| Crystal | Space group | Functional | Remark | Total magnetic moment [μB/formula unit] |
|---|---|---|---|---|
| La₄YN₅ | I4/m | r2SCAN | - | 0.00 |
| Sr₃Ir₂O₉ | Cm | r2SCAN | - | 0.00 |
| BiSbTe2Se | R3m | r2SCAN | - | 0.00 |
| U₂Ir₂Ga | P4/mbm | PBEsol | another spin order may be lower | 0.66 |
| Li₇SbS₂ | P3m1 | r2SCAN | - | 0.00 |
| ScCoGe₂ | Pbam | r2SCAN | - | 0.19 |
| Li₈Sb₂Te | Immm | r2SCAN | - | 0.00 |
| Mn₂FePdNi₂ | P4mm | PBEsol | another spin order may be lower | 11.74 |
| Pb₃Hf₅Si₈O₃₂ | P4̄m2 | r2SCAN+rVV10 | - | 0.00 |
| Mg₂Co₃Si | P6₃/mmc | r2SCAN | - | 0.00 |
| Sc2Ni3B6 | Cmmm | PBE | - | 0.00 |
| InGaTeSe | R3m | r2SCAN | - | 0.00 |
| NaLu₂HF₆ | P1 | HSE06 | - | 0.00 |
| LiAsF₆ | R3̄ | r2SCAN | - | 0.00 |
| Zn₂N | P6̄m2 | r2SCAN | - | 0.00 |
| BaNiN | Pnma | PBEsol | - | 0.00 |
| TiFeTe4 | P2/m | BLYP | not the ground state | 0.84 |
| CuIrAsO6 | C2/c | r2SCAN+U | - | 0.00 |
| rhodochrosite (MnCO₃) | R3̄c | r2SCAN+rVV10 | in its own antiferromagnetic order | 0.00 |
| NaOH | Ama2 | r2SCAN+D3 | - | 0.00 |
| CuCoAuSe3 | Pm | r2SCAN+rVV10 | the magnetic order is undecided | 0.89 |
| Ir₆Sn₅B₂ | P6̄2m | PBE | - | 0.00 |
| Cs₂Ti₂Te₃Se | P1 | HSE06 | another spin order may be lower | 2.0 |
| (NO2)8(IF6)(PF6)7 | Cmmm | HSE06+D3 | - | 0.00 |